Calculated properties

trigonal ordered AlTlS0.5Se1.5 (No. 156); PBEsol; lowest optical phonon at the zone centre (negative if imaginary): 32.13 cm⁻¹